At the r2SCAN level, Sr2Pd3PtSi4 (P-4m2) shows an ε1 at 633 nm of -11 and an imaginary permittivity ε″ at 633 nm of 10. According to r2SCAN, Sb-121 Moessbauer spectrometry of Zr3Pt3Sb4 (I-43d) has a Sb Mössbauer shift δ (w.r.t. InSb) of 1.27 mm/s, a Sb quadrupole coupling constant of 6.63 mm/s, an EFG Vzz (Sb) of -15.1 ×10²¹ V/m² and a Sb-site field-gradient asymmetry parameter of 0.00. At the r²SCAN+rVV10 with HSE06 band edges level, hexagonal CdS(11-20) deposited on tetragonal Ba2HfS4(001) shows a VBM of CdS relative to Ba2HfS4 of 0.304 eV and a CBM of CdS relative to Ba2HfS4 of 0.873 eV. According to HSE12s, Pt4Sn (I4/m) has a lowest zone-center optical phonon frequency (negative if imaginary) of 85.62 1/cm. According to HSE06, the O 1s core level of CaV4O9 (P4/n) has an EB measured from E_VBM of 528.04 eV. At the r²SCAN with HSE06 band edges level, O vacancy in LaVO4 (P21/c) (site 4e at 0.39 0.22 0.12, in the growth that favours it most) (remark: further charges may be stable) shows a formation energy at the VBM for charge state +2 of -5.72 eV and a formation energy at the VBM for charge state +1 of -2.38 eV. At the r2SCAN level, CrTh2N3 (Immm) shows a size of the spin moment per chromium atom with spin-orbit interaction included of 2.21 μ_B. According to r²SCAN+rVV10, LiPbLaSe3 (P21/m) has a CBM effective mass of 1.30 m_0.